Simulation summary

Crystal & Space group & Case & Method & Bandgap calculated with spin–orbit coupling (SOC) [eV] & Calculated E$_g$^dir [eV] & Calculated bandgap bowing coefficient b [eV] \\
\hline
(In$_{0.75}$Ga$_{0.25}$)$_2$O$_3$ & R$\bar{3}$c, rhombohedral & random mixed crystal & HSE06 & 2.93 & 3.10 & 1.48 \\